With PBEsol, we obtain for AgZn4 (Immm) a cell volume of 146.0 Å³ and a number of atoms in the cell of 10.
Calculations on U2OsAl3 (P6_3/mmc) with SevenNet-0 (machine-learned potential) yield a cell volume (12 atoms) of 220.0 Å³ and a volume per atom of 18.34 Å³.